r²SCAN with HSE06 band edges gives Al(Cu) in AgCuAl₂O₄ (P6̄m2) (remark: further charges may be stable) a unpaired electrons (charge +2) of 0.00, a unpaired electrons (charge +1) of 1 and a unpaired electrons (charge 0) of 0.00.
r²SCAN+rVV10 with HSE06 band edges gives N(Se) in AgCd₂GaSe₄ (I4̄2m) (remark: further charges may be stable) a unpaired electrons (charge 0) of 1 and a unpaired electrons (charge -1) of 0.00.
r²SCAN with HSE06 band edges predicts that Li(Mg) in cordierite (Mg₂Al₄Si₅O₁₈) (remark: further charges may be stable) has a unpaired electrons (charge 0) of 1 and a unpaired electrons (charge -1) of 0.00.
r²SCAN with HSE06 band edges predicts that Si(N) in sodalite-type Mg₄P₆N₁₂S has a unpaired electrons (charge +3) of 0.00, a unpaired electrons (charge +2) of 1, a unpaired electrons (charge +1) of 0.00, a unpaired electrons (charge 0) of 1 and a unpaired electrons (charge -1) of 0.00.
r²SCAN with HSE06 band edges gives Mn on Ca's site in CaCrO4 (I41/amd) a unpaired electrons (charge +2) of 3, a unpaired electrons (charge +1) of 4 and a unpaired electrons (charge 0) of 5.
r²SCAN with HSE06 band edges gives Ti(Nb) in ordered LiTa₀.₁₂₅Nb₀.₈₇₅O₃ (R3) (Wyckoff position 9b at (0.17, 0.83, 0.11)) (remark: further charges may be stable) a unpaired electrons (charge +3) of 0.00, a unpaired electrons (charge +2) of 1 and a unpaired electrons (charge -1) of 0.00.
r²SCAN with HSE06 band edges gives Va(Rb) in hexagonal RbMgF₃ (Wyckoff 4f, x = 1/3, y = 2/3, z = 0.1) (remark: further charges may be stable) a unpaired electrons (charge 0) of 1 and a unpaired electrons (charge -1) of 0.00.
r²SCAN with HSE06 band edges gives Va(P) in MgSiP₂ (Pna2₁) (at (0.1, 0.15, 0.4), Wyckoff 4a) (remark: further charges may be stable) a unpaired electrons (charge +3) of 0.00, a unpaired electrons (charge +2) of 1, a unpaired electrons (charge +1) of 0.00, a unpaired electrons (charge 0) of 1 and a unpaired electrons (charge -1) of 0.00.